{"formula": "Co3PtMn4", "sg": "Im-3m", "xc": "LDA", "density of states within about 0.2 eV of the Fermi level [states/eV per atom]": 0.789, "spin polarisation near the Fermi level [%]": 63.50, "largest spin moment on one atom [μB]": 2.866}
{"formula": "FeOs2RuAl8", "sg": "Pm, no. 6", "xc": "HSE", "remark": "doubtful: it includes the strain energy of another functional's geometry", "energy of mixing from OsRuAl4 and FeOsAl4 in the Pmc21 structure [meV/atom]": -7.038}